DFT results

Calculations on the cesium neptunium telluride CsNpTe2 (No. 194) with r2SCAN+rVV10 yield a site moments (Np) of 3.86 μB and a site moments (Te) of -0.05 μB.